Calculated properties

PET-OMat-S (machine-learned potential) predicts that Ti2InAl3 (Cmmm) has a volume of the conventional unit cell of 205.9 Å³ and a number of atoms in the cell of 12.
r²SCAN gives Zr12AlGaO2 (R-3) a volume of the conventional unit cell (hexagonal axes) of 947.9 Å³ and a number of atoms in the cell of 48.
r2SCAN+D3(BJ)-ATM gives Zr2MoGe2 (P4/mbm) a volume of the conventional unit cell of 177.0 Å³, a number of formula units Z of 2 and a volume per atom of 17.70 Å³.
r²SCAN gives Mg3Cu2Zn2P4 (P-3m1) a volume of the conventional unit cell (Z = 1) of 178.4 Å³ and a volume per atom of 16.22 Å³.